Simulation summary

Y3CoAl3Sn2 (P-62m) by HSE06 -> volume of the conventional unit cell (9 atoms) 190.8 Å³
omega-Ti by PBE -> volume of the conventional unit cell 51.49 Å³, number of atoms in the cell 3
LiThCuP2 (Pnma) by LDA -> volume of the conventional unit cell (Z = 4) 332.4 Å³
MgHgZnSe3 (P3m1) by r2SCAN+D4 -> volume of the conventional unit cell 154.9 Å³, number of formula units Z 1
MgZn3HfO6 (R3m) by RPBE -> volume of the conventional unit cell (hexagonal axes) 414.5 Å³, number of formula units Z 3, volume per atom 12.56 Å³
Cs2BeHfSe4 (Fddd) by r2SCAN+rVV10 -> volume of the conventional unit cell 2158 Å³, number of atoms in the cell 64
InScO3 (R3c) by r2SCAN -> volume of the conventional unit cell (hexagonal axes, 30 atoms) 369.6 Å³
InAl3SbAs3 (P1) by PET-OMat-S (machine-learned potential) -> volume of the conventional unit cell 424.4 Å³, number of formula units Z 2
ZrTiN2 (P4/mmm) by vdW-DF-cx -> volume of the conventional unit cell 43.16 Å³, number of atoms in the cell 4
La2FeAlO6 (P4/mmm) by PBE -> volume of the conventional unit cell 112.4 Å³, number of formula units Z 1
B8P6SbAs (Amm2) by r2SCAN -> volume of the conventional unit cell (32 atoms) 402.4 Å³, volume per atom 12.58 Å³
RbN3 (R-3m) by r2SCAN -> volume of the conventional unit cell (hexagonal axes, 12 atoms) 283.8 Å³
PmZnSbO (P4/nmm) by r2SCAN -> volume of the conventional unit cell (8 atoms) 164.0 Å³
TaV2Mn (Immm) by MACE-MPA-0 (machine-learned potential) -> volume of the conventional unit cell (Z = 2) 111.1 Å³
Ba3Au2Zn (P4/mmm) by r2SCAN -> volume of the conventional unit cell (6 atoms) 194.9 Å³
LiMnF4 (P1) by r2SCAN+U -> volume of the conventional unit cell 265.7 Å³, number of atoms in the cell 18
D022 NbAl3 (I4/mmm) by AM05 -> volume of the conventional unit cell (8 atoms) 125.0 Å³
PdSeS (Pca21) by revTPSS -> volume of the conventional unit cell 249.9 Å³, number of atoms in the cell 12, volume per atom 20.83 Å³
MgO2 (Pa-3) by HSE06 -> volume of the conventional unit cell 112.9 Å³, number of formula units Z 4
CsTl2TaO4 (Imm2) by HSE06 -> volume of the conventional unit cell (16 atoms) 397.3 Å³
Cs2HfCl6 (Fm-3m) by r2SCAN+rVV10 -> volume of the conventional unit cell 1090 Å³, number of formula units Z 4
Cd3GaSb3 (P21/c) by r2SCAN+rVV10 -> volume of the conventional unit cell (28 atoms) 824.0 Å³
BaPdGe2As (I4mm) by r2SCAN -> volume of the conventional unit cell 219.6 Å³, number of formula units Z 2
AuGaS2 (P42/m) by r2SCAN -> volume of the conventional unit cell 228.6 Å³, number of formula units Z 2
hcp Ar (P63/mmc) by r2SCAN+rVV10 -> volume of the conventional unit cell (2 atoms) 69.68 Å³
Ga2Al5InN8 (Pm) by PBEsol -> volume of the conventional unit cell (16 atoms) 179.9 Å³, volume per atom 11.24 Å³
Al3P2As (Immm) by SevenNet-l3i5 (machine-learned potential) -> volume of the conventional unit cell 201.6 Å³, number of atoms in the cell 12
Zr3C (Immm) by HSE06 -> volume of the conventional unit cell 153.3 Å³, number of formula units Z 2
Rh2Ir2Pt4P3 (I41md) by r2SCAN -> volume of the conventional unit cell 644.2 Å³, number of atoms in the cell 44, volume per atom 14.64 Å³
RuCo (P-3m1) by MACE-MPA-0 (machine-learned potential) -> volume of the conventional unit cell (4 atoms) 50.49 Å³
CsAgMoCl6 (P312) by r2SCAN+U+rVV10 -> volume of the conventional unit cell 294.3 Å³, number of atoms in the cell 9
half-Heusler LiMgBi (F-43m) by r2SCAN -> volume of the conventional unit cell (12 atoms) 310.9 Å³